Computed values

Calculations on the (110) surface of Cu3AsS4 in Pmn21 with r2SCAN meta-GGA yield a surface energy σ of 0.26 J/m2. With r2SCAN+rVV10, we obtain for As1 Cs1 In2 Sb1(102) in Pmmn a surface energy σ of 0.38 J/m2. Calculations on L21 Fe2TaAl(210) (NSP calculation) with r2SCAN meta-GGA yield a surface energy σ of 3.61 J/m2. With r2SCAN meta-GGA, we obtain for Al20 Gd1 V2(110) in Fd-3m (terminated by half a layer of VAl, with 2 Al beneath) a surface energy σ of 1.30 J/m2.